Computed values

| Formula | Space group | Method | Result |
|---|---|---|---|
| (H3O)NO3 | Pna21 | r2SCAN+rVV10 | nearest neighbours (H–O) 1.02 Å; nearest neighbours (N–O) 1.25 Å |
| La8Te | P-62m | r²SCAN | nearest neighbours (La–Te) 3.29 Å; nearest neighbours (La–La) 3.62 Å |
| pyrite-type MgSe2 | Pa-3 | r²SCAN | nearest neighbours (Se–Se) 2.38 Å; nearest neighbours (Mg–Se) 2.73 Å |
| NbZr3Hf2N6 | C2/m | r²SCAN | nearest neighbours (Hf–N) 2.22 Å; nearest neighbours (Zr–N) 2.24 Å; nearest neighbours (Nb–N) 2.28 Å |
| Y3C | R-3m | r²SCAN | nearest neighbours (Y–C) 2.48 Å; nearest neighbours (Y–Y) 3.41 Å |
| SmPr4N5 | I4 | r²SCAN | nearest neighbours (Sm–N) 2.44 Å; nearest neighbours (Pr–N) 2.51 Å |
| Te3Se | C2/m | r2SCAN+rVV10 | nearest neighbours (Te–Se) 2.92 Å; nearest neighbours (Te–Te) 3.08 Å |
| In3Ni12Cr | P4/mmm | r²SCAN | nearest neighbours (Cr–Ni) 2.47 Å; nearest neighbours (Ni–Ni) 2.47 Å; nearest neighbours (Ni–In) 2.59 Å |
| Ga2Ag15Ba2 | R-3m | r²SCAN | nearest neighbours (Ga–Ga) 2.55 Å; nearest neighbours (Ag–Ag) 2.80 Å; nearest neighbours (Ba–Ag) 3.44 Å |
| YScTe2 | R-3m | r2SCAN+rVV10 | nearest neighbours (Sc–Te) 2.94 Å; nearest neighbours (Y–Te) 3.06 Å |
| W2CrRbO8 | P-3m1 | r2SCAN+U | nearest neighbours (W–O) 1.74 Å; nearest neighbours (Cr–O) 1.96 Å; nearest neighbours (Rb–O) 3.01 Å |
| CaBa3I8 | Cm | r2SCAN+rVV10 | nearest neighbours (Ca–I) 3.09 Å; nearest neighbours (Ba–I) 3.35 Å |
| PtGe3P2 | P1 | r²SCAN | nearest neighbours (Ge–P) 2.32 Å; nearest neighbours (Pt–P) 2.42 Å; nearest neighbours (Ge–Ge) 2.44 Å |
| YFeB2 | Pnma | r²SCAN | nearest neighbours (B–B) 1.74 Å; nearest neighbours (Fe–B) 2.16 Å; nearest neighbours (Y–B) 2.63 Å |
| AuNi6Y12 | Im-3 | r²SCAN | nearest neighbours (Ni–Ni) 2.36 Å; nearest neighbours (Y–Ni) 2.66 Å; nearest neighbours (Y–Au) 3.41 Å |
| BeNa2Te2 | Ibam | r2SCAN+rVV10 | nearest neighbours (Be–Te) 2.49 Å; nearest neighbours (Na–Te) 3.14 Å |
| MgCu3K4F12 | Cmmm | r²SCAN | nearest neighbours (Cu–F) 1.95 Å; nearest neighbours (Mg–F) 1.98 Å; nearest neighbours (K–F) 2.80 Å |
| vanadium(IV) fluoride (VF4) | P2_1/c | r2SCAN+U+rVV10 | nearest neighbours (V–F) 1.73 Å |
| MnFeP2 | Pmc21 | r²SCAN | nearest neighbours (Fe–P) 2.21 Å; nearest neighbours (Mn–P) 2.28 Å |
| Ta2CuP | P21/m | r²SCAN | nearest neighbours (Cu–P) 2.24 Å; nearest neighbours (Ta–P) 2.56 Å |
| PuPmBr5 | P2_1/m | r2SCAN+rVV10 | nearest neighbours (Pm–Br) 2.91 Å; nearest neighbours (Pu–Br) 2.99 Å |
| InAgPdCa | F-43m | r²SCAN | nearest neighbours (Ag–In) 2.97 Å; nearest neighbours (Ca–Pd) 2.97 Å; nearest neighbours (Pd–In) 2.97 Å |
| Bi2Ba2KO7 | I4mm | r²SCAN | nearest neighbours (Bi–O) 2.06 Å; nearest neighbours (Ba–O) 2.49 Å; nearest neighbours (K–O) 2.66 Å |
| Cs6CdF8 | R-3 | r²SCAN | nearest neighbours (Cd–F) 2.27 Å; nearest neighbours (Cs–F) 2.90 Å |
| ThLiRbTe3 | Cmcm | r2SCAN+rVV10 | nearest neighbours (Li–Te) 2.76 Å; nearest neighbours (Th–Te) 3.13 Å; nearest neighbours (Rb–Te) 3.65 Å |
| Ga3Zr10Sb3 | P-62m | r²SCAN | nearest neighbours (Zr–Zr) 2.77 Å; nearest neighbours (Zr–Ga) 2.83 Å; nearest neighbours (Zr–Sb) 2.87 Å |
| CrPd2Pt | P4/mmm | r²SCAN | nearest neighbours (Cr–Pd) 2.75 Å; nearest neighbours (Pd–Pt) 2.75 Å |
| Ga5Tb3 | Pnma | r²SCAN | nearest neighbours (Ga–Ga) 2.60 Å; nearest neighbours (Tb–Ga) 2.85 Å |
| NpGaCl4 | R-3m | r2SCAN+rVV10 | nearest neighbours (Np–Cl) 2.74 Å; nearest neighbours (Ga–Cl) 3.08 Å |
| CsEu(CO3)2 | C2/c | r²SCAN | nearest neighbours (C–O) 1.27 Å; nearest neighbours (Eu–O) 2.37 Å; nearest neighbours (Cs–O) 3.02 Å |
| Sn2SrCs3Br9 | P-3m1 | r2SCAN+rVV10 | nearest neighbours (Sn–Br) 2.89 Å; nearest neighbours (Sr–Br) 2.96 Å; nearest neighbours (Cs–Br) 4.11 Å |
| Al28Ti | I-43m | r²SCAN | nearest neighbours (Al–Al) 2.58 Å; nearest neighbours (Ti–Al) 2.92 Å |